DFT results

r2SCAN+U with independent particles and HSE06's gap predicts that orthorhombic iron(IV) fluoride in Fdd2 (gap: HSE06, wavelength: 193, thickness: 500) has a spread of the onset of absorption between polarisations of 0.32 eV, an absorption coefficient at 193 nm of 129.84 per μm, a limiting solar efficiency of a film 500 nm thick of 1.2 %, an electronic permittivity by independent particles of 3.26 and a Abbe number of 15.6.

r2SCAN+rVV10 gives the (061) surface of Zr2CuSi4 in Cmcm a work function of 4.61 eV.